Calculated properties

Compound & Theory & Remark & Result \\
\hline
K0.5Ag0.5NbO3/K0.5Na0.5Nb0.25Sb0.75O3 interface (substrate: NaNbO3(001)) & a dielectric-dependent hybrid + spin-orbit coupling & this method failed a lab check: barrier for electrons & electron barrier from K0.5Ag0.5NbO3 into K0.5Na0.5Nb0.25Sb0.75O3 0.472 eV \\
BiScO3/KTa0.25Nb0.75O3 interface (substrate: BaTiO3(001)) & a dielectric-dependent hybrid + spin-orbit coupling & this method failed a lab check: barrier for electrons & electron barrier from BiScO3 into KTa0.25Nb0.75O3 -1.204 eV \\
β-Al0.5Ga1.5O3/β-AlIn0.5Ga0.5O3 interface (substrate: β-Ga2O3(010)) & a dielectric-dependent hybrid + spin-orbit coupling & - & electron barrier from β-Al0.5Ga1.5O3 into β-AlIn0.5Ga0.5O3 -0.438 eV; theoretical E_g(β-Al0.5Ga1.5O3) 5.440 eV; theoretical E_g(β-AlIn0.5Ga0.5O3) 5.138 eV \\
Ba0.5Sr0.5TiO3/K0.5Ag0.5TaO3 interface (substrate: K0.5Ag0.5TaO3(001)) & a dielectric-dependent hybrid + spin-orbit coupling & this method failed a lab check: barrier for electrons & electron barrier from Ba0.5Sr0.5TiO3 into K0.5Ag0.5TaO3 0.182 eV \\
AlAs0.0625Sb0.9375/InAs on InAs(110) & HSE06 + spin-orbit coupling & - & electron barrier from AlAs0.0625Sb0.9375 into InAs -1.345 eV; hole barrier from AlAs0.0625Sb0.9375 into InAs 0.218 eV; theoretical E_g(AlAs0.0625Sb0.9375) 1.426 eV; theoretical E_g(InAs) 0.300 eV \\
CdTe/MgSe0.125Te0.875 interface (substrate: CdTe(001)) & HSE06 + spin-orbit coupling & - & electron barrier from CdTe into MgSe0.125Te0.875 0.861 eV; hole barrier from CdTe into MgSe0.125Te0.875 0.639 eV; theoretical E_g(CdTe) 1.27 eV; theoretical E_g(MgSe0.125Te0.875) 2.77 eV \\
InP0.5Sb0.5/Al0.625Ga0.375Sb interface (substrate: GaSb(110)) & HSE06 + spin-orbit coupling & - & electron barrier from InP0.5Sb0.5 into Al0.625Ga0.375Sb 0.840 eV; hole barrier from InP0.5Sb0.5 into Al0.625Ga0.375Sb -0.099 eV; theoretical E_g(InP0.5Sb0.5) 0.521 eV; theoretical E_g(Al0.625Ga0.375Sb) 1.261 eV \\